When monoclinic Ba3Sr2Sc4NbO13 (P2/m) is calculated with r²SCAN (remark: the magnetic order is undecided), the magnetic moment is 1.00 μB per formula unit.

When monoclinic Nb3AsTeI5 (Pm) is calculated with r2SCAN+rVV10, the total magnetic moment is 0.00 μB/formula unit.

When Co3O2(BO3) (Pbam) is calculated with r2SCAN+U, the magnetic moment is 3.00 μB per formula unit.

When tetragonal Be8Mn4Pd (I4/mmm) is calculated with PBE, the total magnetic moment is 0.00 μB/formula unit.